Simulation summary

Ti3N2 (space group R-3c, no. 167)
functional: DFT (r2SCAN)
E_form: -1.62 eV/atom

Sc2FeRh9 (space group P4/mmm)
functional: DFT (r2SCAN)
density of electronic states at ε_F: 0.84 per eV per atom

Hf6PtBi2 (space group P-62m)
functional: DFT (r2SCAN)
calculated E_g (with SOC): 0.00 eV

Hf5IrGa2 (space group I4/mmm, no. 139)
functional: DFT (PBEsol)
elastic constant C33: 160.8 GPa
elastic constant C44: 75.29 GPa
Poisson's ratio ν_H in the Hill approximation: 0.331
polycrystalline longitudinal elastic wave velocity v_l: 3.857 km/s
aggregate shear-wave velocity V_S: 1.937 km/s
Debye temperature derived from elastic moduli: 246.0 K